DFT results

Calculations on Ho2Sn2O7 pyrochlore with r²SCAN yield a molar heat capacity at constant volume at 50 K of 37 J/(mol K), a molar heat capacity at constant volume at 100 K of 94 J/(mol K), a molar heat capacity at constant volume at 200 K of 172 J/(mol K), a molar heat capacity at constant volume at 298 K of 212 J/(mol K), a molar heat capacity at constant volume at 600 K of 255 J/(mol K) and a molar heat capacity at constant volume at 1000 K of 267 J/(mol K).

With r²SCAN, we obtain for hafnium titanium nitride (HfTi3N4) (space group Pm-3m, cubic) a molar heat capacity at constant volume at 50 K of 15.2 J/(mol K), a molar heat capacity at constant volume at 100 K of 56.8 J/(mol K), a molar heat capacity at constant volume at 200 K of 118.4 J/(mol K), a molar heat capacity at constant volume at 298 K of 152.0 J/(mol K), a molar heat capacity at constant volume at 600 K of 184.8 J/(mol K) and a molar heat capacity at constant volume at 1000 K of 194.4 J/(mol K).